Calculated properties

1. cubic BaF2 [Fm-3m, #225]: AFQMC on cohesion (with the RPA's size correction) cohesive energy from auxiliary-field quantum Monte Carlo 5.36 eV per atom, ratio of the correlation contribution to the total cohesive energy 25 % [measured: cohesive energy 367.4 kcal/mol]